At the r2SCAN level, In<sub>5</sub>Mo<sub>6</sub>O<sub>19</sub> (P321) shows a unit cell volume of 361.8 Å³, a number of atoms in the cell of 30 and a volume per atom of 12.06 Å³. At the OFR2 level, NiGaAs (F-43m) shows a unit-cell volume of 181.6 Å³, a number of formula units Z of 4 and a volume per atom of 15.13 Å³. According to r2SCAN, Al<sub>2</sub>C (P-3) has a unit cell volume of 795.7 Å³, a number of formula units Z of 21 and a volume per atom of 12.63 Å³. According to r2SCAN, D1a WNi<sub>4</sub> has a unit cell volume of 113.5 Å³ and a number of formula units Z of 2. At the optB86b-vdW level, InNbO4 (I-4m2) shows a cell volume of 171.5 Å³ and a number of formula units Z of 2. At the r2SCAN level, PdPtIn<sub>4</sub> (P4/mmm) shows a volume of the unit cell of 131.0 Å³, a number of formula units Z of 1 and a volume per atom of 21.83 Å³. At the r2SCAN level, Ca<sub>2</sub>IrB (P-3m1) shows a unit cell volume (Z = 1) of 81.88 Å³. At the r2SCAN level, Nb<sub>3</sub>B<sub>2</sub> (P4/mbm) shows a volume of the unit cell (10 atoms) of 126.9 Å³.